Simulation summary

Calculations on α-Cu(IO3)2 with r2SCAN+U, Reuss's bound at 300 K yield a r2SCAN+U Reuss bulk modulus B_R at 300 K of 26.9 GPa.